orthorhombic Cs<sub>2</sub>HgClBr<sub>3</sub> (No. 71) by PBEsol => conventional cell volume (Z = 2) 522.0 Å³
orthorhombic MgRuGa (No. 47) by MACE-MPA-0 (machine-learned potential) => conventional cell volume 56.03 Å³, number of atoms in the cell 3, volume per atom 18.68 Å³
VPd2Au2 (I4/mmm) by PBEsol => conventional cell volume 151.8 Å³, number of formula units Z 2
monoclinic Sn<sub>2</sub>CdHgTe<sub>4</sub> (No. 8) by PET-OMat-S (machine-learned potential) => conventional cell volume 549.6 Å³, number of formula units Z 2
tetragonal Zr<sub>4</sub>Ta<sub>3</sub>TiGe<sub>4</sub> (No. 121) by r²SCAN => conventional cell volume 444.0 Å³, number of formula units Z 2, volume per atom 18.50 Å³
cubic NaSrZnBi (No. 216) by WC => conventional cell volume (16 atoms) 458.6 Å³, volume per atom 28.66 Å³
cubic Na<sub>3</sub>OBr (No. 221) by PET-MAD-S 1.6 (machine-learned potential) => conventional cell volume (Z = 1) 93.48 Å³
hexagonal KAlO<sub>2</sub> (No. 194) by MACE-MPA-0 (machine-learned potential) => conventional cell volume 92.26 Å³, number of formula units Z 2, volume per atom 11.53 Å³
tetragonal LaPd<sub>4</sub>As<sub>2</sub> (No. 136) by r²SCAN => conventional cell volume (Z = 2) 249.9 Å³, volume per atom 17.85 Å³
cubic MoCr<sub>4</sub>Mg (No. 216) by r2SCAN+rVV10 => conventional cell volume 312.1 Å³, number of atoms in the cell 24, volume per atom 13.00 Å³
triclinic Ca<sub>12</sub>Fe<sub>4</sub>Al<sub>4</sub>Zr<sub>7</sub>GeSi<sub>4</sub>O<sub>48</sub> (No. 1) by r2SCAN+U => conventional cell volume (80 atoms) 974.4 Å³
Sc2ZrZn6 (P6/mmm) by r²SCAN => conventional cell volume 153.4 Å³, number of formula units Z 1, volume per atom 17.04 Å³
orthorhombic Sr<sub>2</sub>CaAs<sub>2</sub> (No. 36) by r²SCAN => conventional cell volume (Z = 4) 641.8 Å³
orthorhombic Ca<sub>2</sub>Cu<sub>5</sub>Ga<sub>5</sub> (No. 47) by r²SCAN => conventional cell volume 195.7 Å³, number of atoms in the cell 12, volume per atom 16.31 Å³
LBO (LiB<sub>3</sub>O<sub>5</sub>) (No. 33) by LAK => conventional cell volume 321.1 Å³, number of formula units Z 4
Hf2Zn (I4/mmm) by PBEsol => conventional cell volume (Z = 2) 114.3 Å³, volume per atom 19.05 Å³